Computed values

1. rubidium hexafluorophosphate (RbPF6) (C2/c): DFT (PBE) total magnetic moment 0.00 μB per formula unit
2. CdZn3Se2S2 (P-4m2): hybrid DFT (HSE06) total magnetic moment 0.00 μB per formula unit
3. Hg8Zn3CoTe12 (P1): r2SCAN+rVV10 total magnetic moment 0.00 μB per formula unit
4. CoPd3 (Pm-3m): HSEsol total magnetic moment 3.35 μB per formula unit
5. VSnS2Se2 (Pm): DFT-LDA (remark: another spin order may be lower) total magnetic moment 0.67 μB per formula unit
6. Be15Sn16BP32 (P-4): DFT (r2SCAN) total magnetic moment 0.00 μB per formula unit
7. BaSrTiO4 (P4/nmm): DFT (r2SCAN) total magnetic moment 0.00 μB per formula unit
8. CoCrS2Br2 (Pmm2): rev-vdW-DF2 (remark: another spin order may be lower) total magnetic moment 2.98 μB per formula unit
9. LiPbAlF6 (P6322): DFT (r2SCAN) total magnetic moment 0.00 μB per formula unit
10. manganese selenide (MnSe) (Cmc21): hybrid DFT (HSE06) total magnetic moment 0.00 μB per formula unit
11. Ca2NiPt3Ga4 (P-4m2): DFT (r2SCAN) total magnetic moment 0.34 μB per formula unit
12. RbSc4As3Te2 (R-3m): DFT (r2SCAN) total magnetic moment 0.00 μB per formula unit
13. BaNiSn4 (Pnma): DFT (PBE) total magnetic moment 0.00 μB per formula unit
14. SrVO3 (P21/m): HSEsol total magnetic moment 1.0 μB per formula unit
15. Re2TcC (P-6m2): DFT (PBE) total magnetic moment 0.00 μB per formula unit
16. FeAl2O4 (I41/amd): DFT (r2SCAN) total magnetic moment 0.00 μB per formula unit
17. Na4FeI6F (F-43m): r2SCAN+U+rVV10 total magnetic moment 0.00 μB per formula unit
18. Cd2Sb3Br (C2/c): r2SCAN+rVV10 total magnetic moment 0.00 μB per formula unit
19. Ti2Ni2IrPdAl2 (P-4m2): DFT (r2SCAN) total magnetic moment 0.00 μB per formula unit
20. FePd3 (R-3m): DFT-LDA total magnetic moment 3.82 μB per formula unit
21. rubidium tetrafluorozincate (Rb2ZnF4) (Pbam): r2SCAN+rVV10 total magnetic moment 0.00 μB per formula unit
22. W8Co (I4/mmm): DFT (r2SCAN) (remark: doubtful: two programs disagree under PBEsol; another spin order may be lower) total magnetic moment 2.58 μB per formula unit
23. SLAO (SrLaAlO4) (I4mm): DFT (r2SCAN) total magnetic moment 0.00 μB per formula unit
24. GdNi2P2 (I4/mmm): PBEsol+SOC (remark: other calculations of this phase find no net moment) total magnetic moment 6.86 μB per formula unit